DFT results

| Formula | Symmetry | System | Theory | Energy of cleavage [J m⁻²] |
|---|---|---|---|---|
| CuNb2Se6 | C2/m, no. 12 | 2D slab, 2 layers thick | r²SCAN+D3(BJ)-ATM | 0.33 |
| NbMoS4 | Pmmn, no. 59 | 2D slab, 2 layers thick | rev-vdW-DF2 | 0.42 |
| Hf3SnS8 | P2/m | sheet, 1 layer | rVV10 | 0.36 |
| SiSbTe3 | R-3, no. 148 | 2D slab, 4 layers thick | rVV10 | 0.40 |
| TiSn4Se10 | C2/m | sheet, 1 layer | rVV10 | 0.39 |
| Ni5SnSe2 | I4/mmm | sheet, 2 layers | rVV10 | 0.57 |
| HfZrS2Te2 | Cm | sheet, 1 layer | r²SCAN+D3(BJ) | 0.33 |
| Li2SeI6 | R-3, no. 148 | 2D slab, 2 layers thick | HSE06+D3 | 0.15 |